{"compound": "NaBaTa2O6", "space_group": "C2/m, #12", "system": "S_O (site 2 of 2), 1 in 18", "method": "DFT-r2SCAN", "average DOS within approximately ±0.4 eV of the Fermi level [states/eV per atom]": 0.178}
{"compound": "Cu3ScO6", "space_group": "Cmmm, #65", "method": "Boltzmann equation in the hybrid HSE06", "relative coherence contribution to the lattice thermal conductivity at room temperature (BTE, HSE06) [%]": 4.46, "average phonon linewidth-to-frequency ratio at room temperature from the Boltzmann transport equation with HSE06 [%]": 5.47}
{"compound": "α-quartz silicon dioxide", "system": "nearest-neighbor Hf_Si–F_i pair", "method": "DFT-HSE06", "remark": "Hf_Si–F_i(+1) can rearrange into a lower defect; Hf_Si–F_i can rearrange into a lower defect; the host may rearrange around Hf_Si–F_i(+1); shallow levels aren't counted", "highest charge state in which the defect is stable [e]": 1}
{"compound": "CaLaY2Bi4", "space_group": "P2/m", "method": "r2SCAN+rVV10", "compression modulus [GPa]": 51}
{"compound": "NaMgScCl6", "space_group": "P-31c, #163", "method": "r2SCAN+rVV10", "B/G ratio": 1.98, "longitudinal sound velocity vL [km/s]": 4.44, "shear-wave speed cs [km/s]": 2.44, "average acoustic velocity [km/s]": 2.72, "θD [K]": 282, "lower limit of lattice thermal conductivity [W m-1 K-1]": 0.63}
{"compound": "In2NP", "space_group": "P3m1", "system": "at 1 GPa", "method": "PET-OMAD-S (machine-learned potential)", "wavenumber of the lowest-lying optical phonon at the Brillouin zone centre (negative if imaginary) [cm^-1]": 29.47}
{"compound": "Cd2OS", "space_group": "P3m1", "method": "DFT-r2SCAN", "Cd 4d contribution to N(EF) in states per eV per Cd atom": 0.002, "O 2p contribution to N(EF) in states per eV per O atom": 0.002, "S 3p contribution to N(EF) in states per eV per S atom": 0.036}
{"compound": "Sr2TiRuO6", "space_group": "P4/mmm", "system": "P4/mmm order with 33% unlike pairs", "method": "DFT-PBEsol", "volume per atom [Å³/atom]": 11.8}
{"compound": "PaHS2", "space_group": "R3m, #160", "method": "r2SCAN+rVV10", "exfoliation energy [meV/Å^2]": 17.7, "exfoliation energy per atom [meV per atom]": 55, "monolayer E_vac − E_VBM [eV]": 7.36}
{"compound": "digallium tritelluride", "space_group": "I41md, #109", "method": "r2SCAN+rVV10", "rms thermal displacement of Ga atoms parallel to c at 298 K [Å]": 0.139, "rms vibrational amplitude of gallium in a direction perpendicular to c at 298 K [Å]": 0.135, "rms thermal displacement of Te atoms parallel to c at 298 K [Å]": 0.140, "rms vibrational amplitude of tellurium in a direction perpendicular to c at 298 K [Å]": 0.162}
{"compound": "Nb2Ga", "space_group": "P42/mnm, #136", "method": "DFT-r2SCAN", "DOS at EF [per eV per atom]": 0.60}
{"compound": "Lu2Pd2Sn", "space_group": "P4/mbm", "system": "(201) surface", "method": "DFT-r2SCAN", "E_vac − EF [eV]": 3.81}
{"compound": "LiTlPaS4", "space_group": "P21/m, #11", "method": "DFT-r2SCAN", "heat of formation [eV atom⁻¹]": -1.29}
{"compound": "delta-Ni2Al3", "method": "DFT-r2SCAN", "Ni 3d contribution to N(EF) in states per eV per Ni atom": 0.23, "Al 3p contribution to N(EF) in states per eV per Al atom": 0.17}
{"compound": "Cu6SnO8", "space_group": "Fm-3m", "method": "DFT-r2SCAN", "phonon cutoff frequency [cm^-1]": 622, "frequency of the highest longitudinal optical (LO) mode at the Γ point [cm^-1]": 622, "mean phonon frequency [cm^-1]": 351, "ΘD from the first moment of the phonon DOS [K]": 673, "width of the largest phonon bandgap [cm^-1]": 0, "zero-point vibrational energy (ZPVE) [meV per atom]": 65.3}
{"compound": "Zn2Si2SbAs3", "space_group": "C2, #5", "system": "valence-band holes", "method": "r2SCAN+SOC", "remark": "The undoped crystal's own electrons and holes change the coefficient by 10 μV/K or more up to 10¹⁸ per cm³ at 900 K, and the second set's often at heavier doping and lower temperature too. Those values hang on the gap, and on giving electrons and holes the same relaxation time. r2SCAN usually makes a gap too narrow. HSE06 gives these bands a gap of 1.29 eV", "peak thermoelectric power factor per relaxation time at room temperature for a thermopower magnitude of 100 μV/K or more [×10¹⁰ W/(m K² s)]": 6.4, "peak thermoelectric power factor per relaxation time at 600 K for a thermopower magnitude of 100 μV/K or more [×10¹⁰ W/(m K² s)]": 28}